Computed values

Calculations on electrons as charge carriers in Ag2Si2O5 (Pbcn) with r2SCAN with spin–orbit coupling yield a maximum power factor per unit relaxation time (PF/τ) at 300 K of 3.3 ×10¹⁰ W/(m K² s), a maximum power factor per unit relaxation time (PF/τ) at 600 K of 8.5 ×10¹⁰ W/(m K² s) and a maximum power factor per unit relaxation time (PF/τ) at 900 K of 15 ×10¹⁰ W/(m K² s).
Calculations on p-type transport in YGaTe3 (Ama2) with HSE06 with spin–orbit coupling yield a maximum power factor per unit relaxation time (PF/τ) at 300 K of 3.6 ×10¹⁰ W/(m K² s), a maximum power factor per unit relaxation time (PF/τ) at 600 K of 8.1 ×10¹⁰ W/(m K² s) and a maximum power factor per unit relaxation time (PF/τ) at 900 K of 13 ×10¹⁰ W/(m K² s).
With HSE06 with spin–orbit coupling, we obtain for electrons as charge carriers in BaGa2Te4 (Cccm) a maximum power factor per unit relaxation time (PF/τ) at 300 K of 2.1 ×10¹⁰ W/(m K² s), a maximum power factor per unit relaxation time (PF/τ) at 600 K of 5.5 ×10¹⁰ W/(m K² s) and a maximum power factor per unit relaxation time (PF/τ) at 900 K of 10 ×10¹⁰ W/(m K² s).
Calculations on electrons as charge carriers in AgAlSeS (Cc) with r2SCAN with spin–orbit coupling yield a maximum power factor per unit relaxation time (PF/τ) at 300 K of 1.8 ×10¹⁰ W/(m K² s), a maximum power factor per unit relaxation time (PF/τ) at 600 K of 5.0 ×10¹⁰ W/(m K² s) and a maximum power factor per unit relaxation time (PF/τ) at 900 K of 9.0 ×10¹⁰ W/(m K² s).
With r2SCAN with spin–orbit coupling, we obtain for electrons as charge carriers in SrCa4Te5 (I4/mmm) a maximum power factor per unit relaxation time (PF/τ) at 300 K of 10 ×10¹⁰ W/(m K² s), a maximum power factor per unit relaxation time (PF/τ) at 600 K of 26 ×10¹⁰ W/(m K² s) and a maximum power factor per unit relaxation time (PF/τ) at 900 K of 47 ×10¹⁰ W/(m K² s).
With r2SCAN with spin–orbit coupling, we obtain for electrons as charge carriers in In7AlP8 (F-43m) a maximum PF/τ at 300 K with a Seebeck coefficient of at least 100 μV/K in magnitude of 1.3 ×10¹⁰ W/(m K² s) and a maximum PF/τ at 600 K with a Seebeck coefficient of at least 100 μV/K in magnitude of 3.4 ×10¹⁰ W/(m K² s).
With r2SCAN with spin–orbit coupling, we obtain for p-type transport in LaY2ScSe6 (R3) a maximum power factor per unit relaxation time (PF/τ) at 300 K of 6.9 ×10¹⁰ W/(m K² s), a maximum power factor per unit relaxation time (PF/τ) at 600 K of 17 ×10¹⁰ W/(m K² s) and a maximum power factor per unit relaxation time (PF/τ) at 900 K of 23 ×10¹⁰ W/(m K² s).
With r2SCAN with spin–orbit coupling, we obtain for electrons as charge carriers in As2SeS2 (R-3m) (remark: The undoped crystal's own electrons and holes change the coefficient by 10 μV/K or more up to 10¹⁹ per cm³ at 900 K, and the second set's often at heavier doping and lower temperature too. Those values hang on the gap, and on giving electrons and holes the same relaxation time. r2SCAN usually makes a gap too narrow. HSE06 gives these bands a gap of 1.16 eV) a maximum power factor per unit relaxation time (PF/τ) at 300 K of 19 ×10¹⁰ W/(m K² s), a maximum power factor per unit relaxation time (PF/τ) at 600 K of 61 ×10¹⁰ W/(m K² s) and a maximum power factor per unit relaxation time (PF/τ) at 900 K of 110 ×10¹⁰ W/(m K² s).
Calculations on p-type transport in RuAl2 (I4/mmm) with r2SCAN with spin–orbit coupling (remark: The undoped crystal's own electrons and holes change the coefficient by 10 μV/K or more up to 10¹⁹ per cm³ at 300 K, up to 10²⁰ at 600 K and up to 10²⁰ at 900 K, and the second set's often at heavier doping and lower temperature too. Those values hang on the overlap, and on giving electrons and holes the same relaxation time. HSE06 gives these bands a gap of 0.45 eV) yield a maximum PF/τ at 600 K with a Seebeck coefficient of at least 100 μV/K in magnitude of 37 ×10¹⁰ W/(m K² s).
Calculations on p-type transport in yavapaiite-type BaGe(PO4)2 with r2SCAN with spin–orbit coupling yield a maximum power factor per unit relaxation time (PF/τ) at 300 K of 16 ×10¹⁰ W/(m K² s), a maximum power factor per unit relaxation time (PF/τ) at 600 K of 27 ×10¹⁰ W/(m K² s) and a maximum power factor per unit relaxation time (PF/τ) at 900 K of 34 ×10¹⁰ W/(m K² s).